Calculated properties

compound; symmetry; theory; result
Sr2EuTl3; P4/mmm; r²SCAN; "electrons per atom (filled shells, Eu 5d) 1.5; band centre from the Fermi level (filled shells, Eu 5d) -2.74 eV; electrons per atom (filled shells, Eu 4f) 6.9; band centre from the Fermi level (filled shells, Eu 4f) -0.43 eV; electrons per atom (filled shells, Tl 6s) 1.6; band centre from the Fermi level (filled shells, Tl 6s) -6.56 eV"
VCrRuAl; F-43m; r²SCAN; "electrons per atom (filled shells, V 3d) 3.8; band centre from the Fermi level (filled shells, V 3d) -2.34 eV; electrons per atom (filled shells, Cr 3d) 5.1; band centre from the Fermi level (filled shells, Cr 3d) -2.41 eV; electrons per atom (filled shells, Ru 4d) 7.4; band centre from the Fermi level (filled shells, Ru 4d) -3.10 eV"
Sm4Pd10In21; C2/m; r²SCAN; "electrons per atom (filled shells, In 5p) 2.0; band centre from the Fermi level (filled shells, In 5p) -3.26 eV"
monoclinic ScOF; P21/c; r²SCAN; "electrons per atom (filled shells, Sc 3d) 1.1; band centre from the valence band top (filled shells, Sc 3d) -2.67 eV; electrons per atom (filled shells, O 2p) 5.0; band centre from the valence band top (filled shells, O 2p) -1.64 eV; electrons per atom (filled shells, F 2p) 5.6; band centre from the valence band top (filled shells, F 2p) -3.74 eV"
Ba3Cu2Sb4; C2/m; r2SCAN+rVV10; "electrons per atom (filled shells, Sb 5p) 4.3; band centre from the Fermi level (filled shells, Sb 5p) -2.16 eV"
Y2Cu4Zn3Al; P-4m2; r²SCAN; "electrons per atom (filled shells, Al 3p) 2.9; band centre from the Fermi level (filled shells, Al 3p) -2.91 eV"
Sc4MgZnAl2; R-3m; r²SCAN; "electrons per atom (filled shells, Sc 3d) 2.0; band centre from the Fermi level (filled shells, Sc 3d) -1.46 eV; electrons per atom (filled shells, Zn 3d) 9.9; band centre from the Fermi level (filled shells, Zn 3d) -7.31 eV; electrons per atom (filled shells, Al 3p) 3.0; band centre from the Fermi level (filled shells, Al 3p) -2.11 eV"
FeGeF4; C2/c; r2SCAN+U+rVV10; "electrons per atom (filled shells, Fe 3d) 6.1; band centre from the valence band top (filled shells, Fe 3d) -3.32 eV; electrons per atom (filled shells, Ge 4s) 1.6; band centre from the valence band top (filled shells, Ge 4s) -4.94 eV; electrons per atom (filled shells, Ge 4p) 1.0; band centre from the valence band top (filled shells, Ge 4p) -4.90 eV"
C12H14Cu3N16O6; P-1; r2SCAN+rVV10; "electrons per atom (filled shells, Cu 3d) 9.3; band centre from the valence band top (filled shells, Cu 3d) -2.40 eV; electrons per atom (filled shells, C 2p) 2.4; band centre from the valence band top (filled shells, C 2p) -5.78 eV; electrons per atom (filled shells, O 2p) 4.8; band centre from the valence band top (filled shells, O 2p) -4.08 eV"
CeGdZn2As2O2; P4mm; r²SCAN; "electrons per atom (filled shells, Ce 5d) 1.3; band centre from the valence band top (filled shells, Ce 5d) -5.07 eV; electrons per atom (filled shells, Ce 4f) 1.2; band centre from the valence band top (filled shells, Ce 4f) -0.57 eV; electrons per atom (filled shells, Gd 5d) 1.3; band centre from the valence band top (filled shells, Gd 5d) -5.09 eV"
C10H12O2S4W; P-1; r2SCAN+rVV10; "electrons per atom (filled shells, O 2p) 4.4; band centre from the valence band top (filled shells, O 2p) -6.61 eV; electrons per atom (filled shells, S 3p) 4.1; band centre from the valence band top (filled shells, S 3p) -2.90 eV"
La10Si8O3; P6/mmm; r²SCAN; "electrons per atom (filled shells, O 2p) 4.7; band centre from the Fermi level (filled shells, O 2p) -4.99 eV"
KTa3O6(TeO3)2; Pbcm; r²SCAN; "electrons per atom (filled shells, K 3p) 6.0; band centre from the valence band top (filled shells, K 3p) -11.62 eV; electrons per atom (filled shells, Ta 5d) 2.3; band centre from the valence band top (filled shells, Ta 5d) -3.74 eV; electrons per atom (filled shells, Te 5s) 1.4; band centre from the valence band top (filled shells, Te 5s) -7.80 eV"
CaNi2TeO6; R3; r2SCAN+U; "electrons per atom (filled shells, Ni 3d) 8.2; band centre from the valence band top (filled shells, Ni 3d) -2.57 eV; electrons per atom (filled shells, Te 5s) 0.7; band centre from the valence band top (filled shells, Te 5s) -9.59 eV; electrons per atom (filled shells, Te 5p) 1.2; band centre from the valence band top (filled shells, Te 5p) -5.60 eV"
Ca4ScGa5; P4/mmm; r²SCAN; "electrons per atom (filled shells, Sc 3d) 1.8; band centre from the Fermi level (filled shells, Sc 3d) -1.88 eV; electrons per atom (filled shells, Ga 4s) 1.5; band centre from the Fermi level (filled shells, Ga 4s) -6.00 eV; electrons per atom (filled shells, Ga 4p) 2.7; band centre from the Fermi level (filled shells, Ga 4p) -1.72 eV"
PbZrBr6; C2/m; r2SCAN+rVV10; "electrons per atom (filled shells, Pb 6s) 2.0; band centre from the valence band top (filled shells, Pb 6s) -6.51 eV; electrons per atom (filled shells, Pb 6p) 1.3; electrons per atom (filled shells, Zr 4d) 2.5; electrons per atom (filled shells, Br 4p) 5.3; band centre from the valence band top (filled shells, Br 4p) -1.70 eV"
Pb3TeSe2; C2/c; r2SCAN+rVV10; "electrons per atom (filled shells, Pb 6s) 1.9; band centre from the valence band top (filled shells, Pb 6s) -7.60 eV; electrons per atom (filled shells, Pb 6p) 1.7; electrons per atom (filled shells, Te 5s) 1.8; band centre from the valence band top (filled shells, Te 5s) -10.83 eV; electrons per atom (filled shells, Te 5p) 4.4"
Ti8C3Sb2N3; P-3m1; r²SCAN; "electrons per atom (filled shells, Ti 3d) 2.7; band centre from the Fermi level (filled shells, Ti 3d) -3.22 eV; electrons per atom (filled shells, C 2p) 3.3; band centre from the Fermi level (filled shells, C 2p) -3.59 eV; electrons per atom (filled shells, Sb 5s) 1.6; band centre from the Fermi level (filled shells, Sb 5s) -10.50 eV"
Sc8Ge3SeS4; R-3m; r²SCAN; "electrons per atom (filled shells, Se 4p) 4.7; band centre from the Fermi level (filled shells, Se 4p) -4.85 eV; electrons per atom (filled shells, S 3p) 4.8; band centre from the Fermi level (filled shells, S 3p) -5.11 eV"
Ti2NbZn; P4/mmm; r²SCAN; "electrons per atom (filled shells, Ti 3d) 3.0; band centre from the Fermi level (filled shells, Ti 3d) -1.19 eV; electrons per atom (filled shells, Nb 4d) 4.6; band centre from the Fermi level (filled shells, Nb 4d) -1.43 eV; electrons per atom (filled shells, Zn 3d) 9.9; band centre from the Fermi level (filled shells, Zn 3d) -7.14 eV"
Ag3Au6In; P2_1/m; r²SCAN; "electrons per atom (filled shells, In 5p) 2.4; band centre from the Fermi level (filled shells, In 5p) -4.39 eV"
BaYAu2; P4/mmm; r²SCAN; "electrons per atom (filled shells, Ba 5p) 6.0; band centre from the Fermi level (filled shells, Ba 5p) -14.19 eV; electrons per atom (filled shells, Y 4d) 2.3; band centre from the Fermi level (filled shells, Y 4d) -2.63 eV; electrons per atom (filled shells, Au 5d) 9.7; band centre from the Fermi level (filled shells, Au 5d) -4.83 eV"
PbCu2(TeO3)2Cl2; P2_1; r2SCAN+U; "electrons per atom (filled shells, O 2p) 5.0; band centre from the valence band top (filled shells, O 2p) -3.03 eV"
Mn2Ru4GaGe; R-3m; r²SCAN; "electrons per atom (filled shells, Ga 4p) 2.3; band centre from the Fermi level (filled shells, Ga 4p) -3.82 eV; electrons per atom (filled shells, Ge 4s) 1.3; band centre from the Fermi level (filled shells, Ge 4s) -9.89 eV; electrons per atom (filled shells, Ge 4p) 2.8; band centre from the Fermi level (filled shells, Ge 4p) -4.54 eV"